cubic Th3P4 (space group #220), temperature: 300 / derived from AMSET without the carriers' screening of phonons (r²SCAN's bands fitted to HSE06's, with spin-orbit coupling), and from the phonons' Boltzmann equation (r²SCAN) / n-type zT_max at 600 K with κ_lat extrapolated from 300 K: 0.39
triclinic BaGa2SiSe6 (space group #1) / derived from AMSET without the carriers' screening of phonons (r²SCAN's bands fitted to HSE06's, with spin-orbit coupling), and from the phonons' Boltzmann equation (r²SCAN) / n-type zT_max at 600 K with κ_lat extrapolated from 300 K: 0.52
tetragonal Ba4PtP2 (space group #122), temperature: 300 / derived from AMSET without the carriers' screening of phonons (r²SCAN's bands fitted to HSE06's, with spin-orbit coupling), and from the phonons' Boltzmann equation (r²SCAN+rVV10) / n-type zT_max at 600 K with κ_lat extrapolated from 300 K: 0.64